orthorhombic barium silicide BaSi (space group Cmcm, No. 63)
functional: DFT (r2SCAN)
energy above the convex hull: 0.0 meV per atom
cohesive energy (E_coh): 3.88 eV atom⁻¹
DOS at the Fermi level: 0.24 per eV per atom
band-structure Sommerfeld coefficient γ_band: 1.12 mJ/(mol K²)
D_calc: 4.34 g/cm^3
measured: density 4.433 g/cm³ (X-ray)

LaY2In2 (space group P-1)
functional: DFT (r2SCAN)
energy above the convex hull: 112 meV per atom
cohesive energy (E_coh): 3.87 eV atom⁻¹
DOS at the Fermi level: 0.57 per eV per atom
band-structure Sommerfeld coefficient γ_band: 6.75 mJ/(mol K²)
D_calc: 6.01 g/cm^3

monoclinic Zr2TiNi2Pd2As4 (space group Pm, No. 6)
functional: DFT (r2SCAN)
energy above the convex hull: 25 meV per atom
cohesive energy (E_coh): 4.94 eV atom⁻¹
DOS at the Fermi level: 0.14 per eV per atom
band-structure Sommerfeld coefficient γ_band: 3.5 mJ/(mol K²)
D_calc: 7.85 g/cm^3

triclinic palladium platinum antimonide Pd2Pt4Sb (space group P1, No. 1)
functional: DFT (r2SCAN)
energy above the convex hull: 59 meV per atom
cohesive energy (E_coh): 4.94 eV atom⁻¹
DOS at the Fermi level: 0.80 per eV per atom
band-structure Sommerfeld coefficient γ_band: 13.23 mJ/(mol K²)
D_calc: 16.66 g/cm^3
ΔEf with SOC: -0.137 eV atom⁻¹

tetragonal Ba2CuAl7 intermetallic (space group P-4m2, No. 115)
functional: DFT (r2SCAN)
energy above the convex hull: 61 meV per atom
cohesive energy (E_coh): 3.55 eV atom⁻¹
DOS at the Fermi level: 0.34 per eV per atom
band-structure Sommerfeld coefficient γ_band: 7.9 mJ/(mol K²)
D_calc: 3.81 g/cm^3

Ta3SbS8 (space group P63mc)
functional: DFT (r2SCAN)
energy above the convex hull: 47 meV per atom
cohesive energy (E_coh): 5.09 eV atom⁻¹
DOS at the Fermi level: 0.31 per eV per atom
band-structure Sommerfeld coefficient γ_band: 8.6 mJ/(mol K²)
D_calc: 5.66 g/cm^3
ΔEf with SOC: -0.917 eV atom⁻¹

LaPdAl4 (space group Cmcm)
functional: DFT (r2SCAN)
energy above the convex hull: 39 meV per atom
cohesive energy (E_coh): 4.37 eV atom⁻¹
DOS at the Fermi level: 0.33 per eV per atom
band-structure Sommerfeld coefficient γ_band: 4.74 mJ/(mol K²)
D_calc: 5.01 g/cm^3

orthorhombic rhodium copper boride RhCuB (space group Fdd2, No. 43)
functional: DFT (r2SCAN)
energy above the convex hull: 55 meV per atom
cohesive energy (E_coh): 5.41 eV atom⁻¹
DOS at the Fermi level: 0.23 per eV per atom
band-structure Sommerfeld coefficient γ_band: 1.62 mJ/(mol K²)
D_calc: 8.66 g/cm^3

orthorhombic Sc5NiGa2 intermetallic (space group Pbam, No. 55)
functional: DFT (r2SCAN)
energy above the convex hull: 56 meV per atom
cohesive energy (E_coh): 4.30 eV atom⁻¹
DOS at the Fermi level: 0.69 per eV per atom
band-structure Sommerfeld coefficient γ_band: 12.96 mJ/(mol K²)
D_calc: 4.47 g/cm^3

orthorhombic FeNiRh4 intermetallic (space group Pmmm, No. 47)
functional: DFT (r2SCAN)
energy above the convex hull: 88 meV per atom
cohesive energy (E_coh): 5.18 eV atom⁻¹
DOS at the Fermi level: 1.18 per eV per atom
band-structure Sommerfeld coefficient γ_band: 16.62 mJ/(mol K²)
D_calc: 11.13 g/cm^3

orthorhombic TaFeRuPt intermetallic (space group Pmmm, No. 47)
functional: DFT (r2SCAN)
energy above the convex hull: 40 meV per atom
cohesive energy (E_coh): 6.57 eV atom⁻¹
DOS at the Fermi level: 0.44 per eV per atom
band-structure Sommerfeld coefficient γ_band: 4.12 mJ/(mol K²)
D_calc: 15.23 g/cm^3
ΔEf with SOC: -0.425 eV atom⁻¹

monoclinic Cu5In intermetallic (space group C2/m, No. 12)
functional: DFT (r2SCAN)
energy above the convex hull: 39 meV per atom
cohesive energy (E_coh): 3.63 eV atom⁻¹
DOS at the Fermi level: 0.29 per eV per atom
band-structure Sommerfeld coefficient γ_band: 4.02 mJ/(mol K²)
D_calc: 9.17 g/cm^3

tetragonal Sr2Ag3AuZn4 intermetallic (space group P-4m2, No. 115)
functional: DFT (r2SCAN)
energy above the convex hull: 50 meV per atom
cohesive energy (E_coh): 2.44 eV atom⁻¹
DOS at the Fermi level: 0.45 per eV per atom
band-structure Sommerfeld coefficient γ_band: 10.6 mJ/(mol K²)
D_calc: 7.36 g/cm^3
ΔEf with SOC: -0.288 eV atom⁻¹

tetragonal barium palladium tin arsenide BaPd2SnAs (space group P4/nmm, No. 129)
functional: DFT (r2SCAN)
energy above the convex hull: 43 meV per atom
cohesive energy (E_coh): 4.07 eV atom⁻¹
DOS at the Fermi level: 0.51 per eV per atom
band-structure Sommerfeld coefficient γ_band: 6.00 mJ/(mol K²)
D_calc: 8.03 g/cm^3
ΔEf with SOC: -0.797 eV atom⁻¹

Nb2C (space group P-3m1)
functional: DFT (r2SCAN)
energy above the convex hull: 11 meV per atom
cohesive energy (E_coh): 7.41 eV atom⁻¹
DOS at the Fermi level: 0.27 per eV per atom
band-structure Sommerfeld coefficient γ_band: 1.95 mJ/(mol K²)
D_calc: 7.75 g/cm^3
measured: density 7.85 g/cm³ (Mo2C type, x-ray); Nb2C (hexagonal, P63/mmc): cohesive energy 8.1 eV per atom (atomization energy from thermochemical data at 298 K); NbC0.5 (alloy, orthorhombic): Sommerfeld coefficient 0.839 mJ/(mol K²)

MgV6O15 (space group Cm)
functional: DFT (r2SCAN)
energy above the convex hull: 52 meV per atom
cohesive energy (E_coh): 5.84 eV atom⁻¹
DOS at the Fermi level: 0.13 per eV per atom
band-structure Sommerfeld coefficient γ_band: 7.0 mJ/(mol K²)
D_calc: 3.55 g/cm^3

orthorhombic zirconium tin boride Zr3SnB (space group Cmcm, No. 63)
functional: DFT (r2SCAN)
energy above the convex hull: 29 meV per atom
cohesive energy (E_coh): 5.93 eV atom⁻¹
DOS at the Fermi level: 0.52 per eV per atom
band-structure Sommerfeld coefficient γ_band: 6.15 mJ/(mol K²)
D_calc: 6.74 g/cm^3
ΔEf with SOC: -0.630 eV atom⁻¹

orthorhombic Ba3Mg9Ag2 intermetallic (space group Immm, No. 71)
functional: DFT (r2SCAN)
energy above the convex hull: 95 meV per atom
cohesive energy (E_coh): 1.99 eV atom⁻¹
DOS at the Fermi level: 0.65 per eV per atom
band-structure Sommerfeld coefficient γ_band: 21.3 mJ/(mol K²)
D_calc: 3.37 g/cm^3

hexagonal Sr2Ag7Al12 intermetallic (space group P-6, No. 174)
functional: DFT (r2SCAN)
energy above the convex hull: 57 meV per atom
cohesive energy (E_coh): 3.31 eV atom⁻¹
DOS at the Fermi level: 0.34 per eV per atom
band-structure Sommerfeld coefficient γ_band: 16.8 mJ/(mol K²)
D_calc: 5.22 g/cm^3

trigonal ordered Hf0.5Zr1.5InC (space group P3m1, No. 156)
functional: DFT (r2SCAN)
energy above the convex hull: 1 meV per atom
cohesive energy (E_coh): 6.26 eV atom⁻¹
DOS at the Fermi level: 0.25 per eV per atom
band-structure Sommerfeld coefficient γ_band: 2.36 mJ/(mol K²)
D_calc: 8.05 g/cm^3
ΔEf with SOC: -0.831 eV atom⁻¹

orthorhombic Mn3Fe5 intermetallic (space group Pmm2, No. 25)
functional: DFT (r2SCAN)
energy above the convex hull: 57 meV per atom
cohesive energy (E_coh): 4.07 eV atom⁻¹
DOS at the Fermi level: 0.84 per eV per atom
band-structure Sommerfeld coefficient γ_band: 15.84 mJ/(mol K²)
D_calc: 7.40 g/cm^3

orthorhombic Zr2Au4Al3 intermetallic (space group Cmce, No. 64)
functional: DFT (r2SCAN)
energy above the convex hull: 38 meV per atom
cohesive energy (E_coh): 4.55 eV atom⁻¹
DOS at the Fermi level: 0.51 per eV per atom
band-structure Sommerfeld coefficient γ_band: 10.80 mJ/(mol K²)
D_calc: 10.88 g/cm^3
ΔEf with SOC: -0.607 eV atom⁻¹

Y8Sc (space group I4/mmm)
functional: DFT (r2SCAN)
energy above the convex hull: 76 meV per atom
cohesive energy (E_coh): 4.03 eV atom⁻¹
DOS at the Fermi level: 1.06 per eV per atom
band-structure Sommerfeld coefficient γ_band: 22.41 mJ/(mol K²)
D_calc: 4.26 g/cm^3

tetragonal CrPd6Ag intermetallic (space group P4/mmm, No. 123)
functional: DFT (r2SCAN)
energy above the convex hull: 5 meV per atom
cohesive energy (E_coh): 3.97 eV atom⁻¹
DOS at the Fermi level: 1.20 per eV per atom
band-structure Sommerfeld coefficient γ_band: 22.64 mJ/(mol K²)
D_calc: 10.99 g/cm^3